Calculated properties

According to DFT-r2SCAN, TiNb15 (space group Pm-3m) has a net magnetic moment of 0.0 μB/atom.
According to DFT-r2SCAN, V3SbO9 (space group Cc) has a mean Bader charge (V) of 2.29 e, a mean Bader charge (Sb) of 2.16 e and a mean Bader charge (O) of -1.00 e.
According to r2SCAN+rVV10, Y2Cu2Zn (space group Immm) has a density of 6.38 g/cm³, an energy above competing phases of 21 meV/atom, a cohesive energy of 4.00 eV/atom and a states at Fermi level of 0.65 per eV per atom.
At the PBEsol+DMFT level, TiFe4Zn (space group F-43m) (-0.8% equibiaxial strain in (110)) shows a largest lasting moment of a d shell in the paramagnet of 0.901 μB, a largest instantaneous moment of a d shell of 1.944 μB and a mass enhancement of the quasiparticles of 2.253.
According to r2SCAN+rVV10 with HSE06 band edges, tetragonal HgCdTe2 (112) [zincblende (110)] covered by tetragonal Cu2ZnGeS4 (110) has a valence offset (film less substrate) of -0.31 eV and a conduction offset (film less substrate) of 0.92 eV.
At the r2SCAN+rVV10 level, amorphous silicon aluminum barium oxynitride (Al/(Si+Al+Ba) = 0.26, Ba/(Si+Al+Ba) = 0.08, N/(N+O) = 0.34) (remark: a learned potential made the glass) shows a Cahill-Pohl minimum thermal conductivity at 300 K of 1.2 W/(m K), a Cahill-Pohl minimum thermal conductivity at high temperature of 1.5 W/(m K), a longitudinal speed of sound of 6.86 km/s and a transverse speed of sound of 3.91 km/s.
At the r2SCAN+rVV10 level, a-Al0.35Si0.35K0.25Sr0.05O1.4 (remark: a learned potential made the glass; the cells have voids; this method failed its lab check; its conductivities tend to be low) shows a Allen-Feldman thermal conductivity (600 K) of 0.858 W/(m K).
At the DFT-r2SCAN level, AuTi3N2 (space group P6_3/mmc) shows a states at Fermi level with spin-orbit coupling of 0.62 per eV per atom.